Computed values

monoclinic In2GaP2As (C2, no. 5)
functional: PET-OMAD-S+D3(BJ) (machine-learned potential)
incompressibility: 69 GPa